DFT results

HSE06 hybrid DFT gives InGa3Al2P6 [Cm, no. 8] an avg. NN distance at the P site (4 neighbors) of 2.401 Å.